Simulation summary

Compound & Space group & Functional & Result \\
\hline
C$_{20}$H$_{26}$CuN$_{4}$O$_{8}$ & P$\bar{1}$ & r²SCAN+rVV10 shifted to the HSE06 gap & direct absorption onset at α = 1 μm⁻¹ 3.38 eV; theoretical onset–gap separation (E$_{onset}$ − E$_{gap}$) 0.14 eV; direct absorption onset at α = 10 μm⁻¹ 4.45 eV; α at 589 nm (direct transitions only) 0.00 per μm; theoretical maximum power conversion efficiency of a 0.5 μm thick solar cell from direct absorption 0.7 % \\
HAsO$_{2}$ & Pna2$_{1}$ & r²SCAN+rVV10 shifted to the HSE06 gap & direct absorption onset at α = 1 μm⁻¹ 5.33 eV; theoretical onset–gap separation (E$_{onset}$ − E$_{gap}$) 0.28 eV; direct absorption onset at α = 10 μm⁻¹ 5.43 eV; α at 589 nm (direct transitions only) 0.00 per μm; theoretical maximum power conversion efficiency of a 0.5 μm thick solar cell from direct absorption 0.0 % \\
(C8H6O4)(C4H4N2) & P-1 & r²SCAN+rVV10 shifted to the HSE06 gap & direct absorption onset at α = 1 μm⁻¹ 4.20 eV; theoretical onset–gap separation (E$_{onset}$ − E$_{gap}$) 0.38 eV; direct absorption onset at α = 10 μm⁻¹ 4.46 eV; α at 589 nm (direct transitions only) 0.00 per μm; theoretical maximum power conversion efficiency of a 0.5 μm thick solar cell from direct absorption 0.0 % \\
C$_{9}$H$_{11}$N$_{3}$O$_{2}$ & P$\bar{1}$ & r²SCAN+rVV10 shifted to the HSE06 gap & direct absorption onset at α = 1 μm⁻¹ 4.52 eV; theoretical onset–gap separation (E$_{onset}$ − E$_{gap}$) 0.02 eV; direct absorption onset at α = 10 μm⁻¹ 4.53 eV; α at 589 nm (direct transitions only) 0.00 per μm; theoretical maximum power conversion efficiency of a 0.5 μm thick solar cell from direct absorption 0.0 % \\
BaZnWF7 & P21/c & r²SCAN+U shifted to the HSE06 gap & direct absorption onset at α = 1 μm⁻¹ 5.02 eV; theoretical onset–gap separation (E$_{onset}$ − E$_{gap}$) 1.78 eV; direct absorption onset at α = 10 μm⁻¹ 7.55 eV; α at 589 nm (direct transitions only) 0.00 per μm; theoretical maximum power conversion efficiency of a 0.5 μm thick solar cell from direct absorption 0.1 % \\
C$_{8}$H$_{6}$F$_{3}$NO & P$\bar{1}$ & r²SCAN+rVV10 shifted to the HSE06 gap & direct absorption onset at α = 1 μm⁻¹ 4.50 eV; theoretical onset–gap separation (E$_{onset}$ − E$_{gap}$) 0.04 eV; direct absorption onset at α = 10 μm⁻¹ 4.56 eV; α at 589 nm (direct transitions only) 0.00 per μm; theoretical maximum power conversion efficiency of a 0.5 μm thick solar cell from direct absorption 0.0 % \\
Ge2VO6 & C2/c & r²SCAN+U shifted to the HSE06 gap & direct absorption onset at α = 1 μm⁻¹ 2.89 eV; theoretical onset–gap separation (E$_{onset}$ − E$_{gap}$) 0.07 eV; direct absorption onset at α = 10 μm⁻¹ 3.30 eV; α at 589 nm (direct transitions only) 0.00 per μm; theoretical maximum power conversion efficiency of a 0.5 μm thick solar cell from direct absorption 4.9 % \\
K$_{6}$TlF$_{12}$ & R$\bar{3}$ & r²SCAN shifted to the HSE06 gap & direct absorption onset at α = 1 μm⁻¹ 3.33 eV; theoretical onset–gap separation (E$_{onset}$ − E$_{gap}$) 0.18 eV; direct absorption onset at α = 10 μm⁻¹ 4.98 eV; α at 589 nm (direct transitions only) 0.00 per μm; theoretical maximum power conversion efficiency of a 0.5 μm thick solar cell from direct absorption 0.7 % \\
C15H17BrO3S & P-1 & r²SCAN+rVV10 shifted to the HSE06 gap & direct absorption onset at α = 1 μm⁻¹ 4.58 eV; theoretical onset–gap separation (E$_{onset}$ − E$_{gap}$) 0.29 eV; direct absorption onset at α = 10 μm⁻¹ 4.65 eV; α at 589 nm (direct transitions only) 0.00 per μm; theoretical maximum power conversion efficiency of a 0.5 μm thick solar cell from direct absorption 0.0 % \\
Sr2HgO2Br2 & C2/m & r²SCAN shifted to the HSE06 gap & direct absorption onset at α = 1 μm⁻¹ 4.93 eV; theoretical onset–gap separation (E$_{onset}$ − E$_{gap}$) 0.34 eV; direct absorption onset at α = 10 μm⁻¹ 5.39 eV; α at 589 nm (direct transitions only) 0.00 per μm; theoretical maximum power conversion efficiency of a 0.5 μm thick solar cell from direct absorption 0.0 % \\
RbSrSbS4 & P21/m & r²SCAN+rVV10 shifted to the HSE06 gap & direct absorption onset at α = 1 μm⁻¹ 3.11 eV; theoretical onset–gap separation (E$_{onset}$ − E$_{gap}$) 0.03 eV; direct absorption onset at α = 10 μm⁻¹ 3.48 eV; α at 589 nm (direct transitions only) 0.00 per μm; theoretical maximum power conversion efficiency of a 0.5 μm thick solar cell from direct absorption 3.3 % \\
Na2Sn(C2O4)2 & C2/c & r²SCAN shifted to the HSE06 gap & direct absorption onset at α = 1 μm⁻¹ 4.15 eV; theoretical onset–gap separation (E$_{onset}$ − E$_{gap}$) 0.05 eV; direct absorption onset at α = 10 μm⁻¹ 4.52 eV; α at 589 nm (direct transitions only) 0.00 per μm; theoretical maximum power conversion efficiency of a 0.5 μm thick solar cell from direct absorption 0.0 % \\
Hg$_{3}$SnS$_{2}$F$_{6}$ & P$\bar{3}$m1 & r²SCAN shifted to the HSE06 gap & direct absorption onset at α = 1 μm⁻¹ 5.06 eV; theoretical onset–gap separation (E$_{onset}$ − E$_{gap}$) 0.53 eV; direct absorption onset at α = 10 μm⁻¹ 5.31 eV; α at 589 nm (direct transitions only) 0.00 per μm; theoretical maximum power conversion efficiency of a 0.5 μm thick solar cell from direct absorption 0.0 % \\
ZnPtTeO$_{6}$ & P$\bar{3}$1c & r²SCAN shifted to the HSE06 gap & direct absorption onset at α = 1 μm⁻¹ 4.04 eV; theoretical onset–gap separation (E$_{onset}$ − E$_{gap}$) 0.72 eV; direct absorption onset at α = 10 μm⁻¹ 4.36 eV; α at 589 nm (direct transitions only) 0.00 per μm; theoretical maximum power conversion efficiency of a 0.5 μm thick solar cell from direct absorption 0.0 % \\
Cs2PtO2 & I4/mmm & r²SCAN+rVV10 shifted to the HSE06 gap & direct absorption onset at α = 1 μm⁻¹ 2.94 eV; theoretical onset–gap separation (E$_{onset}$ − E$_{gap}$) 0.00 eV; α at 589 nm (direct transitions only) 0.00 per μm; theoretical maximum power conversion efficiency of a 0.5 μm thick solar cell from direct absorption 2.0 % \\
C$_{6}$H$_{15}$BrN$_{2}$O$_{4}$ & P2$_{1}$ & r²SCAN+rVV10 shifted to the HSE06 gap & direct absorption onset at α = 1 μm⁻¹ 6.72 eV; theoretical onset–gap separation (E$_{onset}$ − E$_{gap}$) 0.10 eV; direct absorption onset at α = 10 μm⁻¹ 7.46 eV; α at 589 nm (direct transitions only) 0.00 per μm; theoretical maximum power conversion efficiency of a 0.5 μm thick solar cell from direct absorption 0.0 % \\